{"formula": "Li2BaW2O8", "sg": "C2/c", "case": "wavelength: 589", "xc": "HSE06 with independent particles, at 589 nm", "HSE06 refractive index at 589 nm (for photon energies below the direct gap)": 1.76, "optical birefringence at λ = 589 nm calculated from HSE06 bands (provided ħω is below the direct bandgap)": 0.047}